Computed values

We ran r²SCANh on Ca3ZnCoO6 [R-3c] and found that its band gap calculated with the r2SCANh hybrid functional is 2.14 eV and its minimum direct gap minus fundamental gap from r2SCANh is 0.08 eV.